Simulation summary

* Ag3Zn3In [P63/m]: r2SCAN intensity reflection coefficient at 450 nm 72 %, intensity reflection coefficient at 550 nm 67 %, intensity reflection coefficient at 633 nm 66 %, intensity reflection coefficient at 650 nm 66 %
* BaYbCdSb2 [Cmc21]: r2SCAN+rVV10 intensity reflection coefficient at 450 nm 43 %, intensity reflection coefficient at 550 nm 42 %, intensity reflection coefficient at 633 nm 37 %, intensity reflection coefficient at 650 nm 36 %
* GaAl₁₄Si [Amm2, orthorhombic]: r2SCAN intensity reflection coefficient at 450 nm 92 %, intensity reflection coefficient at 550 nm 92 %, intensity reflection coefficient at 633 nm 92 %, intensity reflection coefficient at 650 nm 92 %
* Sc₂FeAl₃ [R3̄m, rhombohedral]: r2SCAN intensity reflection coefficient at 450 nm 48 %, intensity reflection coefficient at 550 nm 50 %, intensity reflection coefficient at 633 nm 51 %, intensity reflection coefficient at 650 nm 52 %
* Rh₂TaSn [I4/mmm, tetragonal]: r2SCAN intensity reflection coefficient at 450 nm 51 %, intensity reflection coefficient at 550 nm 49 %, intensity reflection coefficient at 633 nm 49 %, intensity reflection coefficient at 650 nm 48 %
* SrPdSb [I41md]: r2SCAN+rVV10 intensity reflection coefficient at 450 nm 41 %, intensity reflection coefficient at 550 nm 42 %, intensity reflection coefficient at 633 nm 47 %, intensity reflection coefficient at 650 nm 46 %
* Ni₆IrZn [P4/mmm, tetragonal]: r2SCAN intensity reflection coefficient at 450 nm 63 %, intensity reflection coefficient at 550 nm 68 %, intensity reflection coefficient at 633 nm 69 %, intensity reflection coefficient at 650 nm 69 %
* Ba₁₀Bi₄O₃ [I4/mmm, tetragonal]: r2SCAN+rVV10 intensity reflection coefficient at 450 nm 35 %, intensity reflection coefficient at 550 nm 32 %, intensity reflection coefficient at 633 nm 28 %, intensity reflection coefficient at 650 nm 27 %
* CaNiCuP₂ [I4̄m2, tetragonal]: r2SCAN intensity reflection coefficient at 450 nm 43 %, intensity reflection coefficient at 550 nm 38 %, intensity reflection coefficient at 633 nm 43 %, intensity reflection coefficient at 650 nm 44 %
* Mg₂Au₄Al₃ [Cmce, orthorhombic]: r2SCAN intensity reflection coefficient at 450 nm 59 %, intensity reflection coefficient at 550 nm 61 %, intensity reflection coefficient at 633 nm 70 %, intensity reflection coefficient at 650 nm 71 %
* LaPd₃Rh₄O₁₂ [Im3̄, cubic]: r2SCAN intensity reflection coefficient at 450 nm 40 %, intensity reflection coefficient at 550 nm 35 %, intensity reflection coefficient at 633 nm 34 %, intensity reflection coefficient at 650 nm 34 %
* Sr₃Au₄In₂ [C2/m, monoclinic]: r2SCAN intensity reflection coefficient at 450 nm 51 %, intensity reflection coefficient at 550 nm 57 %, intensity reflection coefficient at 633 nm 54 %, intensity reflection coefficient at 650 nm 54 %